First-principles data

| formula | symmetry | method | remark | result |
|---|---|---|---|---|
| InB4N5 | I-4m2, no. 119 | GFN1-xTB (tight binding) | - | unit cell volume (20 atoms) 158.2 Å³ |
| AlTi4N5 | R-3m, no. 166 | MACE-MPA-0 (machine-learned potential) | - | unit cell volume (hexagonal axes, 30 atoms) 281.7 Å³ |
| Ca2LaTaO6 | R-3 | SevenNet-l3i5 (machine-learned potential) | - | unit cell volume (hexagonal axes, 30 atoms) 443.7 Å³ |
| Ru2SrO6 | P-31m, no. 162 | DFT (r2SCAN) | - | unit cell volume 122.8 Å³; number of atoms in the cell 9 |
| BeIn2Te4 | I-4 | r2SCAN+rVV10 | - | unit cell volume 442.4 Å³; number of atoms in the cell 14; volume per atom 31.60 Å³ |
| SnF2 | P42/mnm | DFT (PBEsol) | - | unit cell volume (6 atoms) 113.6 Å³ |
| Ni8Pt | I4/mmm, no. 139 | DFT (PBEsol) | - | unit cell volume 197.5 Å³; number of atoms in the cell 18; volume per atom 10.97 Å³ |
| kagome-staircase V2Ni3O8 | - | PBE0 | - | unit cell volume 554.8 Å³; number of atoms in the cell 52 |
| Zn3CdS2Te2 | P3m1, no. 156 | PET-OMat-S+D3(BJ) (machine-learned potential) | - | unit cell volume 200.6 Å³; number of formula units Z 1 |
| Zr2Se3 | Immm, no. 71 | r2SCAN+D4 | - | unit cell volume 228.9 Å³; number of formula units Z 2 |
| ZnPdLaCa | Amm2, no. 38 | DFT (PBEsol) | - | unit cell volume (8 atoms) 197.6 Å³ |
| InCoBa2 | R3m, no. 160 | r2SCAN+rVV10 | - | unit cell volume (hexagonal axes, Z = 3) 467.1 Å³ |
| FeAl(AsO4)2 | C2/m | r2SCAN+U | - | unit cell volume (Z = 2) 265.4 Å³ |
| Cu3RbSe2 | P-3m1, no. 164 | DFT (r2SCAN) | - | unit cell volume 162.8 Å³; number of formula units Z 1 |
| Sn5Co4 | Pnma, no. 62 | DFT (r2SCAN) | - | unit cell volume (Z = 4) 642.2 Å³; volume per atom 17.84 Å³ |
| Li6Zn5Sn | Immm | DFT (r2SCAN) | - | unit cell volume 365.3 Å³; number of atoms in the cell 24 |
| Pd2TaAl | P4/mmm | DFT (r2SCAN) | - | unit cell volume (Z = 1) 60.24 Å³ |
| W3Ir2Ni | P4/mmm | HSE03 | - | unit cell volume (6 atoms) 85.35 Å³; volume per atom 14.22 Å³ |
| RuPbTeO6 | P312, no. 149 | DFT (r2SCAN) | - | unit cell volume 128.4 Å³; number of atoms in the cell 9; volume per atom 14.27 Å³ |
| CuSi2 | I4/mcm, no. 140 | DFT (PBEsol) | - | unit cell volume 162.3 Å³; number of atoms in the cell 12; volume per atom 13.53 Å³ |
| MoZr2 | C2/m, no. 12 | PET-OMat-S (machine-learned potential) | - | unit cell volume 122.2 Å³; number of atoms in the cell 6 |
| AuPd | Pmmn | DFT (r2SCAN) | - | unit cell volume 64.80 Å³; number of formula units Z 2; volume per atom 16.20 Å³ |
| NiCuBaAs2 | I-4m2, no. 119 | PET-OMat-S (machine-learned potential) | - | unit cell volume (Z = 2) 207.3 Å³; volume per atom 20.73 Å³ |
| GaBO2Te | Cc, no. 9 | DFT (PBEsol) | - | unit cell volume (Z = 4) 297.5 Å³ |
| Ge2Ti2Te5 | P-3m1, no. 164 | rev-vdW-DF2 | - | unit cell volume (9 atoms) 232.8 Å³; volume per atom 25.87 Å³ |
| TaYO4 | Cmmm, no. 65 | DFT (PBE) | - | unit cell volume (Z = 2) 162.3 Å³; volume per atom 13.53 Å³ |
| CaSrN4 | I41/amd, no. 141 | DFT (r2SCAN) | - | unit cell volume (24 atoms) 343.9 Å³ |
| NiRhCo2La2 | C2/m, no. 12 | HSE12s | doubtful: it relaxed to a cell whose proportions differ from the given one's by over 8% | unit cell volume (Z = 2) 233.1 Å³ |
| HgMn3Te4 | P1, no. 1 | DFT (r2SCAN) | - | unit cell volume 259.2 Å³; number of atoms in the cell 8; volume per atom 32.40 Å³ |
| PdF4 | I4/mmm, no. 139 | DFT (r2SCAN) | - | unit cell volume 125.6 Å³; number of atoms in the cell 10; volume per atom 12.56 Å³ |
| Al4PN3 | P-43m, no. 215 | DFT (r2SCAN) | - | unit cell volume (8 atoms) 100.5 Å³ |
| Ag2Mg2Sr3As4 | P-3m1, no. 164 | BEEF-vdW | - | unit cell volume (11 atoms) 286.6 Å³ |